DFT results

Task: estimate the WC result for KTiS2 (space group P-3m1).
Answer: unit-cell volume 80.10 Å³, number of formula units Z 1 and volume per atom 20.02 Å³

Q: What does r²SCAN+SOC give for TiTaW2Si2 (space group Fmm2, orthorhombic)?
A: The volume of the conventional unit cell is 357.9 Å³, the number of formula units Z is 4 and the volume per atom is 14.91 Å³.

Q: What does r2SCAN give for Ca2Ru2CAs2 (space group C2/m)?
A: The cell volume is 256.8 Å³, the number of atoms in the cell is 14 and the volume per atom is 18.34 Å³.

Q: What does PBEsol give for MgSiAs2 (space group Pna21)?
A: The unit cell volume (16 atoms) is 375.8 Å³.

Task: estimate the PET-OMat-S (machine-learned potential) result for Ca2YFe3O8 (space group P4/mmm, tetragonal).
Answer: cell volume V 176.8 Å³ and number of formula units Z 1

Q: What does HSE06 give for La8Y2Sb2SeS3 (space group C2/m)?
A: The unit cell volume is 973.9 Å³, the number of formula units Z is 2 and the volume per atom is 30.43 Å³.

Task: estimate the PBE result for KHgAs (space group P6_3/mmc, hexagonal).
Answer: conventional cell volume 188.8 Å³ and number of formula units Z 2

Q: What does SevenNet-0+D3(BJ) (machine-learned potential) give for Cd2ZnO3 (space group Imm2, orthorhombic)?
A: The conventional cell volume is 180.2 Å³ and the number of formula units Z is 2.

Q: What does r2SCAN give for KVH3 (space group P6_3/mmc, hexagonal)?
A: The cell volume V is 145.9 Å³ and the number of formula units Z is 2.

Task: estimate the HISS result for NbAl2W12 (space group I4/m, tetragonal).
Answer: unit cell volume (Z = 2) 470.4 Å³

Task: estimate the PBEsol result for TaTi5C6 (space group P-3m1, trigonal).
Answer: volume of the unit cell 121.1 Å³ and number of formula units Z 1

Task: estimate the PBE result for Mg4ZrGeO8 (space group C2/m, monoclinic).
Answer: unit cell volume 326.3 Å³ and number of atoms in the cell 28

Task: estimate the r²SCAN+D3(BJ) result for AlBP2 (space group R3m).
Answer: volume of the unit cell (hexagonal axes) 190.4 Å³ and number of formula units Z 3

Q: What does PBEsol give for CdHgZn2Se4 (space group R3m, rhombohedral)?
A: The volume of the unit cell (hexagonal axes) is 607.9 Å³ and the number of formula units Z is 3.

Q: What does PBEsol give for N-phase sodium niobate?
A: The volume of the conventional unit cell (hexagonal axes) is 357.9 Å³, the number of atoms in the cell is 30 and the volume per atom is 11.93 Å³.

Q: What does r2SCAN give for Sr2TiReO6 (space group Fm-3m)?
A: The conventional cell volume (Z = 4) is 489.2 Å³.

Q: What does vdW-DF-C09 give for CuSe (space group Cmcm)?
A: The volume of the unit cell is 468.4 Å³ and the number of atoms in the cell is 24.

Q: What does BEEF-vdW give for CaLaCu (space group Cmcm, orthorhombic)?
A: The volume of the conventional unit cell is 375.7 Å³, the number of formula units Z is 4 and the volume per atom is 31.31 Å³.

Q: What does PBEsol give for AlSb (space group F-43m) (remark: doubtful)?
A: The cell volume (Z = 4) is 234.8 Å³ and the volume per atom is 29.35 Å³.

Q: What does HSE06 give for Ga7P2As2Sb3 (space group R3m, rhombohedral)?
A: The volume of the unit cell (hexagonal axes) is 1036 Å³ and the number of formula units Z is 3.

Task: estimate the PBEsol result for Cs3PSe2S (space group Cm, monoclinic).
Answer: volume of the conventional unit cell 493.1 Å³ and number of atoms in the cell 14

Task: estimate the MACE-MPA-0 (machine-learned potential) result for TiCrAl6 (space group P4/mmm).
Answer: unit cell volume 119.9 Å³ and number of formula units Z 1

Task: estimate the HISS result for Zr4MnFe3 (space group P4/mmm, tetragonal).
Answer: unit cell volume 127.0 Å³, number of atoms in the cell 8 and volume per atom 15.88 Å³

Q: What does r²SCAN+rVV10 give for WPtSe4 (space group C2/m)?
A: The volume of the conventional unit cell is 261.4 Å³ and the number of atoms in the cell is 12.

Task: estimate the SevenNet-l3i5+D3(BJ) (machine-learned potential) result for Rb2CaMgF6 (space group Fm-3m, cubic).
Answer: cell volume V (40 atoms) 623.0 Å³ and volume per atom 15.58 Å³

Task: estimate the r²SCAN+rVV10 result for NaLa2Ag3Te8 (space group P4mm).
Answer: cell volume (Z = 1) 402.6 Å³ and volume per atom 28.76 Å³

Q: What does HSE06 give for PtAgCu (space group P3m1, trigonal)?
A: The volume of the conventional unit cell is 44.63 Å³ and the number of formula units Z is 1.

Task: estimate the PBEsol result for calcium scandate (space group Fd-3m, cubic).
Answer: volume of the conventional unit cell 734.1 Å³, number of formula units Z 8 and volume per atom 13.11 Å³

Task: estimate the r2SCAN result for Au2SnS2 (space group P21/c).
Answer: unit-cell volume (20 atoms) 540.8 Å³

Q: What does HSE03 give for Ti4PdInC2 (space group P-6m2, hexagonal)?
A: The unit cell volume (8 atoms) is 111.3 Å³ and the volume per atom is 13.91 Å³.

Q: What does optB86b-vdW give for WC-type NbN (space group P-6m2)?
A: The unit-cell volume (2 atoms) is 22.01 Å³.

Task: estimate the r²SCAN+U result for tetragonal strontium magnesium tungstate.
Answer: cell volume V (20 atoms) 247.6 Å³